Computed values

Formula & Symmetry & System & Theory & Remark & Result \\
\hline
Sn3Ge5 & Cm & +1% biaxial strain in the (001) plane & DFT-PBEsol & - & lowest optical phonon at the zone centre (negative if imaginary) 38.06 cm⁻¹ \\
orthorhombic La2ScNiIr2Sn3 & #38 & - & DFT (r2SCAN) & metallic, and in good metals electrons carry most of the heat & bulk over shear modulus 2.69; longitudinal sound speed 4.02 km/s; transverse sound speed 2.00 km/s; mean sound speed 2.25 km/s; Debye temperature 241 K; minimum lattice thermal conductivity 0.58 W/(m K) \\